- SrRh6As4 [No. 187]: DFT (r2SCAN) resistivity rise at 300 K 0.36 % per K, resistivity at 77 K 9.1 μΩ cm, resistivity of 8nm wire along best of three axes at 300 K 75 μΩ cm, current weighted mean free path at 300 K 3.8 nm, Drude lifetime at 300 K 9.3 fs, electronic thermal conductivity by Wiedemann Franz at 300 K 13 W/(m K)
- Ba2NiSi3 [No. 189]: DFT (r2SCAN) resistivity rise at 300 K 0.37 % per K, resistivity at 77 K 9.0 μΩ cm, resistivity of 8nm wire along best of three axes at 300 K 24 μΩ cm, current weighted mean free path at 300 K 5.1 nm, Drude lifetime at 300 K 13 fs, electronic thermal conductivity by Wiedemann Franz at 300 K 14 W/(m K)
- DyCuCd [No. 189]: DFT (r2SCAN) resistivity rise at 300 K 0.35 % per K, resistivity at 77 K 5.0 μΩ cm, resistivity of 8nm wire along best of three axes at 300 K 21 μΩ cm, current weighted mean free path at 300 K 7.2 nm, Drude lifetime at 300 K 11 fs, electronic thermal conductivity by Wiedemann Franz at 300 K 30 W/(m K)
- LaPtGa6 [No. 123]: PBEsol + spin-orbit coupling resistivity rise at 300 K 0.35 % per K, resistivity at 77 K 4.8 μΩ cm, resistivity of 8nm wire along best of three axes at 300 K 38 μΩ cm, current weighted mean free path at 300 K 7.8 nm, Drude lifetime at 300 K 10 fs, electronic thermal conductivity by Wiedemann Franz at 300 K 29 W/(m K)
- Zr2S [No. 58]: DFT (PBEsol) resistivity rise at 300 K 0.37 % per K, resistivity at 77 K 16 μΩ cm, resistivity of 8nm wire along best of three axes at 300 K 99 μΩ cm, current weighted mean free path at 300 K 2.7 nm, Drude lifetime at 300 K 11 fs, electronic thermal conductivity by Wiedemann Franz at 300 K 6.1 W/(m K)
- BaPtIn2 [No. 63]: DFT (r2SCAN) resistivity rise at 300 K 0.34 % per K, resistivity at 77 K 6.4 μΩ cm, resistivity of 8nm wire along best of three axes at 300 K 46 μΩ cm, current weighted mean free path at 300 K 8.1 nm, Drude lifetime at 300 K 12 fs, electronic thermal conductivity by Wiedemann Franz at 300 K 25 W/(m K)
- BaMg2InGa [No. 107]: DFT (r2SCAN) resistivity rise at 300 K 0.35 % per K, resistivity at 77 K 3.4 μΩ cm, resistivity of 8nm wire along best of three axes at 300 K 27 μΩ cm, current weighted mean free path at 300 K 10 nm, Drude lifetime at 300 K 13 fs, electronic thermal conductivity by Wiedemann Franz at 300 K 40 W/(m K)
- SrPtIn6 [P4/mmm]: PBEsol + spin-orbit coupling resistivity rise at 300 K 0.34 % per K, resistivity at 77 K 4.4 μΩ cm, resistivity of 8nm wire along best of three axes at 300 K 35 μΩ cm, current weighted mean free path at 300 K 10 nm, Drude lifetime at 300 K 11 fs, electronic thermal conductivity by Wiedemann Franz at 300 K 36 W/(m K)